Computed values

* tetragonal EuVO4 (I4_1/a), at 300 K: DFT (r2SCAN) wavenumber below which modes carry 50% of the heat in a polycrystal with 100 nm grains 82 cm⁻¹, wavenumber below which modes carry 90% of the heat in a polycrystal with 100 nm grains 274 cm⁻¹